Computed values

We ran HSE06 on a calcium gallate(100) slab (space group Pna21) (O (out of 3 O) termination above 2 O (out of 3 O) and CaO, from the bulk band edges) and found that its E_vac − E_VBM is 7.73 eV.
We ran r²SCAN on Ba2MgPt2In3 (space group Cm) and found that its incompressibility is 46 GPa.
When a MnP4O11(10-2) slab (space group P21/c) is calculated with r2SCAN+U, the E_vac − E_VBM is 6.71 eV.
We ran B1WC on Mg2HgPb (space group Fm-3m) and found that its cell volume per atom is 22.5 A^3/atom.